AlZn4Mg3Sr2 [No. 115] by r²SCAN → spectral width of the hyperbolic regime 0.00 eV, mean ε2 over 800–2500 nm (interband only, no Drude term) 36
CuPt3Sr2Ge4 [No. 115] by r²SCAN → spectral width of the hyperbolic regime 0.00 eV, mean ε2 over 800–2500 nm (interband only, no Drude term) 34
In4Bi [Cmce] by r²SCAN+rVV10 → spectral width of the hyperbolic regime 0.00 eV, mean ε2 over 800–2500 nm (interband only, no Drude term) 73
Ag4Mg8Ca [No. 139] by r²SCAN → spectral width of the hyperbolic regime 0.00 eV, mean ε2 over 800–2500 nm (interband only, no Drude term) 46